{"formula": "monoclinic Nb2O5 (111) grown on monoclinic Zn3Mo2O9 (10-2)", "xc": "r²SCAN+rVV10", "interfacial work of separation [J/m^2]": 0.69, "shortest interatomic distance across the interface [Å]": 1.97, "interfacial dipole shift [eV]": -0.35}